{"compound": "CsI", "space_group": "Fm-3m, #225", "system": "conduction electrons", "method": "r2SCAN with spin–orbit coupling", "peak thermoelectric power factor per relaxation time at 300 K [×10¹⁰ W/(m K² s)]": 8.9, "peak thermoelectric power factor per relaxation time at 600 K [×10¹⁰ W/(m K² s)]": 32, "peak thermoelectric power factor per relaxation time at 900 K [×10¹⁰ W/(m K² s)]": 62}
{"compound": "AgScSeS", "space_group": "R3m, #160", "system": "conduction electrons", "method": "r2SCAN with spin–orbit coupling", "remark": "The undoped crystal's own electrons and holes change the coefficient by 10 μV/K or more up to 10¹⁸ per cm³ at 900 K, and the second set's often at heavier doping and lower temperature too. Those values hang on the gap, and on giving electrons and holes the same relaxation time. r2SCAN usually makes a gap too narrow. HSE06 gives these bands a gap of 1.82 eV", "peak thermoelectric power factor per relaxation time at 300 K [×10¹⁰ W/(m K² s)]": 21, "peak thermoelectric power factor per relaxation time at 600 K [×10¹⁰ W/(m K² s)]": 50, "peak thermoelectric power factor per relaxation time at 900 K [×10¹⁰ W/(m K² s)]": 78}
{"compound": "NaCuTe", "space_group": "P4/nmm", "system": "electrons", "method": "HSE06 with spin–orbit coupling", "peak thermoelectric power factor per relaxation time at 300 K [×10¹⁰ W/(m K² s)]": 1.7, "peak thermoelectric power factor per relaxation time at 600 K [×10¹⁰ W/(m K² s)]": 12, "peak thermoelectric power factor per relaxation time at 900 K [×10¹⁰ W/(m K² s)]": 36}
{"compound": "CdZnSn2As4", "space_group": "I-4, #82", "system": "conduction electrons", "method": "HSE06 with spin–orbit coupling", "peak thermoelectric power factor per relaxation time at 300 K [×10¹⁰ W/(m K² s)]": 0.69, "peak thermoelectric power factor per relaxation time at 600 K [×10¹⁰ W/(m K² s)]": 1.9, "peak thermoelectric power factor per relaxation time at 900 K [×10¹⁰ W/(m K² s)]": 5.1}
{"compound": "BiSiTe3", "space_group": "R-3, #148", "system": "conduction electrons", "method": "HSE06 with spin–orbit coupling", "peak thermoelectric power factor per relaxation time at 300 K [×10¹⁰ W/(m K² s)]": 3.2, "peak thermoelectric power factor per relaxation time at 600 K [×10¹⁰ W/(m K² s)]": 11, "peak thermoelectric power factor per relaxation time at 900 K [×10¹⁰ W/(m K² s)]": 19}
{"compound": "Ba3Ag2Te4", "space_group": "C2/m, #12", "system": "conduction electrons", "method": "r2SCAN with spin–orbit coupling", "peak thermoelectric power factor per relaxation time at 300 K [×10¹⁰ W/(m K² s)]": 5.4, "peak thermoelectric power factor per relaxation time at 600 K [×10¹⁰ W/(m K² s)]": 13, "peak thermoelectric power factor per relaxation time at 900 K [×10¹⁰ W/(m K² s)]": 21}
{"compound": "BaPd2Se4", "space_group": "P21/m, #11", "system": "hole carriers", "method": "r2SCAN with spin–orbit coupling", "remark": "The undoped crystal's own electrons and holes change the coefficient by 10 μV/K or more up to 10¹⁸ per cm³ at 600 K and up to 10¹⁹ at 900 K, and the second set's often at heavier doping and lower temperature too. Those values, of which some even have their sign reversed, hang on the gap, and on giving electrons and holes the same relaxation time. r2SCAN usually makes a gap too narrow. HSE06 gives these bands a gap of 1.09 eV", "peak thermoelectric power factor per relaxation time at 300 K [×10¹⁰ W/(m K² s)]": 9.5, "peak thermoelectric power factor per relaxation time at 600 K [×10¹⁰ W/(m K² s)]": 21, "peak thermoelectric power factor per relaxation time at 900 K [×10¹⁰ W/(m K² s)]": 26}
{"compound": "Ca2MgBiN", "space_group": "P4/mmm, #123", "system": "conduction electrons", "method": "r2SCAN with spin–orbit coupling", "remark": "The undoped crystal's own electrons and holes change the coefficient by 10 μV/K or more up to 10¹⁹ per cm³ at 300 K, up to 10¹⁹ at 600 K and up to 10²⁰ at 900 K, and the second set's often at heavier doping and lower temperature too. Those values, of which some even have their sign reversed, hang on the overlap, and on giving electrons and holes the same relaxation time. r2SCAN can close a real gap. HSE06 gives these bands no gap", "peak thermoelectric power factor per relaxation time at 300 K [×10¹⁰ W/(m K² s)]": 2.7, "peak thermoelectric power factor per relaxation time at 600 K [×10¹⁰ W/(m K² s)]": 10, "peak thermoelectric power factor per relaxation time at 900 K [×10¹⁰ W/(m K² s)]": 21}
{"compound": "21R-SiC", "system": "hole carriers", "method": "r2SCAN with spin–orbit coupling", "peak thermoelectric power factor per relaxation time at 300 K [×10¹⁰ W/(m K² s)]": 11}
{"compound": "Ba2CaUO6", "space_group": "P21/c, #14", "system": "conduction electrons", "method": "r2SCAN with spin–orbit coupling", "remark": "The undoped crystal's own electrons and holes change the coefficient by 10 μV/K or more up to 10¹⁸ per cm³ at 900 K, and the second set's often at heavier doping and lower temperature too. Those values hang on the gap, and on giving electrons and holes the same relaxation time. r2SCAN usually makes a gap too narrow. HSE06 gives these bands a gap of 3.81 eV; The electrons are so heavy that they may hop rather than move in bands, which the calculation assumes", "peak thermoelectric power factor per relaxation time at 300 K [×10¹⁰ W/(m K² s)]": 0.19, "peak thermoelectric power factor per relaxation time at 600 K [×10¹⁰ W/(m K² s)]": 0.096, "peak thermoelectric power factor per relaxation time at 900 K [×10¹⁰ W/(m K² s)]": 0.065}
{"compound": "ordered SnSe1.5S0.5", "space_group": "P-1, #2", "system": "hole carriers", "method": "r2SCAN with spin–orbit coupling", "remark": "The undoped crystal's own electrons and holes change the coefficient by 10 μV/K or more up to 10¹⁸ per cm³ at 600 K and up to 10¹⁹ at 900 K, and the second set's often at heavier doping and lower temperature too. Those values, of which some even have their sign reversed, hang on the gap, and on giving electrons and holes the same relaxation time. r2SCAN usually makes a gap too narrow. HSE06 gives these bands a gap of 1.06 eV", "peak thermoelectric power factor per relaxation time at 300 K [×10¹⁰ W/(m K² s)]": 35, "peak thermoelectric power factor per relaxation time at 600 K [×10¹⁰ W/(m K² s)]": 49, "peak thermoelectric power factor per relaxation time at 900 K [×10¹⁰ W/(m K² s)]": 58}
{"compound": "ZnScRhO4", "space_group": "Imma, #74", "system": "conduction electrons", "method": "r2SCAN with spin–orbit coupling", "largest ratio of power factor to scattering time at 300 K with a thermopower of at least 100 μV/K in magnitude [×10¹⁰ W/(m K² s)]": 3.2, "largest ratio of power factor to scattering time at 600 K with a thermopower of at least 100 μV/K in magnitude [×10¹⁰ W/(m K² s)]": 29}
{"compound": "Li2IrIn", "space_group": "F-43m, #216", "system": "conduction electrons", "method": "r2SCAN with spin–orbit coupling", "remark": "The undoped crystal's own electrons and holes change the coefficient by 10 μV/K or more up to 10²¹ per cm³ at 300 K, up to 10²¹ at 600 K and up to 10²¹ at 900 K, and the second set's often at heavier doping and lower temperature too. Those values hang on the overlap, and on giving electrons and holes the same relaxation time. HSE06 gives these bands no gap", "peak thermoelectric power factor per relaxation time at 300 K [×10¹⁰ W/(m K² s)]": 1.7, "peak thermoelectric power factor per relaxation time at 600 K [×10¹⁰ W/(m K² s)]": 7.0, "peak thermoelectric power factor per relaxation time at 900 K [×10¹⁰ W/(m K² s)]": 16}
{"compound": "ordered Mg0.2Hg0.8Se", "space_group": "I-4m2, #119", "system": "hole carriers", "method": "r2SCAN with spin–orbit coupling", "remark": "The undoped crystal's own electrons and holes change the coefficient by 10 μV/K or more up to 10¹⁹ per cm³ at 300 K, up to 10²⁰ at 600 K and up to 10²⁰ at 900 K, and the second set's often at heavier doping and lower temperature too. Those values, of which some even have their sign reversed, hang on the gap, and on giving electrons and holes the same relaxation time. r2SCAN can close a real gap. HSE06 gives these bands a gap of 0.32 eV", "peak thermoelectric power factor per relaxation time at 300 K [×10¹⁰ W/(m K² s)]": 4.8, "peak thermoelectric power factor per relaxation time at 600 K [×10¹⁰ W/(m K² s)]": 16, "peak thermoelectric power factor per relaxation time at 900 K [×10¹⁰ W/(m K² s)]": 32}
{"compound": "Ag5VO4F2", "space_group": "Amm2, #38", "system": "hole carriers", "method": "HSE06 with spin–orbit coupling", "peak thermoelectric power factor per relaxation time at 300 K [×10¹⁰ W/(m K² s)]": 14, "peak thermoelectric power factor per relaxation time at 600 K [×10¹⁰ W/(m K² s)]": 27, "peak thermoelectric power factor per relaxation time at 900 K [×10¹⁰ W/(m K² s)]": 37}
{"compound": "LaAs2P", "space_group": "Pm, #6", "system": "conduction electrons", "method": "HSE06 with spin–orbit coupling", "peak thermoelectric power factor per relaxation time at 300 K [×10¹⁰ W/(m K² s)]": 5.8, "peak thermoelectric power factor per relaxation time at 600 K [×10¹⁰ W/(m K² s)]": 11, "peak thermoelectric power factor per relaxation time at 900 K [×10¹⁰ W/(m K² s)]": 22}
{"compound": "BaPt2P3", "space_group": "P21/c, #14", "system": "hole carriers", "method": "HSE06 with spin–orbit coupling", "largest ratio of power factor to scattering time at 300 K with a thermopower of at least 100 μV/K in magnitude [×10¹⁰ W/(m K² s)]": 9.5}
{"compound": "Pb2TiO4", "space_group": "Pnma, #62", "system": "hole carriers", "method": "HSE06 with spin–orbit coupling", "peak thermoelectric power factor per relaxation time at 300 K [×10¹⁰ W/(m K² s)]": 10, "peak thermoelectric power factor per relaxation time at 600 K [×10¹⁰ W/(m K² s)]": 21, "peak thermoelectric power factor per relaxation time at 900 K [×10¹⁰ W/(m K² s)]": 32}
{"compound": "ordered BaTe0.5Se2.5", "space_group": "Cm, #8", "system": "hole carriers", "method": "r2SCAN with spin–orbit coupling", "remark": "The undoped crystal's own electrons and holes change the coefficient by 10 μV/K or more up to 10¹⁸ per cm³ at 600 K and up to 10¹⁹ at 900 K, and the second set's often at heavier doping and lower temperature too. Those values, of which some even have their sign reversed, hang on the gap, and on giving electrons and holes the same relaxation time. r2SCAN usually makes a gap too narrow. HSE06 gives these bands a gap of 0.99 eV", "peak thermoelectric power factor per relaxation time at 300 K [×10¹⁰ W/(m K² s)]": 20, "peak thermoelectric power factor per relaxation time at 600 K [×10¹⁰ W/(m K² s)]": 43, "peak thermoelectric power factor per relaxation time at 900 K [×10¹⁰ W/(m K² s)]": 61}
{"compound": "RbMo3Se3", "space_group": "P63/m", "system": "holes", "method": "HSE06 with spin–orbit coupling", "peak thermoelectric power factor per relaxation time at 600 K [×10¹⁰ W/(m K² s)]": 1.2, "peak thermoelectric power factor per relaxation time at 900 K [×10¹⁰ W/(m K² s)]": 0.22}
{"compound": "Ba3TiS5", "space_group": "I4/mcm, #140", "system": "hole carriers", "method": "HSE06 with spin–orbit coupling", "largest ratio of power factor to scattering time at 300 K with a thermopower of at least 100 μV/K in magnitude [×10¹⁰ W/(m K² s)]": 6.2}
{"compound": "LaAuO", "space_group": "P4/nmm", "system": "electrons", "method": "r2SCAN with spin–orbit coupling", "remark": "The undoped crystal's own electrons and holes change the coefficient by 10 μV/K or more up to 10¹⁹ per cm³ at 600 K and up to 10¹⁹ at 900 K, and the second set's often at heavier doping and lower temperature too. Those values hang on the gap, and on giving electrons and holes the same relaxation time. r2SCAN usually makes a gap too narrow. HSE06 gives these bands a gap of 0.34 eV", "peak thermoelectric power factor per relaxation time at 300 K [×10¹⁰ W/(m K² s)]": 17, "peak thermoelectric power factor per relaxation time at 600 K [×10¹⁰ W/(m K² s)]": 32, "peak thermoelectric power factor per relaxation time at 900 K [×10¹⁰ W/(m K² s)]": 44}
{"compound": "beta-KSiH3", "system": "conduction electrons", "method": "HSE06 with spin–orbit coupling", "largest ratio of power factor to scattering time at 300 K with a thermopower of at least 100 μV/K in magnitude [×10¹⁰ W/(m K² s)]": 11}
{"compound": "ScInSe2", "space_group": "R-3m, #166", "system": "hole carriers", "method": "r2SCAN with spin–orbit coupling", "remark": "The undoped crystal's own electrons and holes change the coefficient by 10 μV/K or more up to 10¹⁹ per cm³ at 600 K and up to 10¹⁹ at 900 K, and the second set's often at heavier doping and lower temperature too. Those values hang on the gap, and on giving electrons and holes the same relaxation time. r2SCAN usually makes a gap too narrow. HSE06 gives these bands a gap of 0.44 eV", "peak thermoelectric power factor per relaxation time at 300 K [×10¹⁰ W/(m K² s)]": 2.5, "peak thermoelectric power factor per relaxation time at 600 K [×10¹⁰ W/(m K² s)]": 6.4, "peak thermoelectric power factor per relaxation time at 900 K [×10¹⁰ W/(m K² s)]": 11}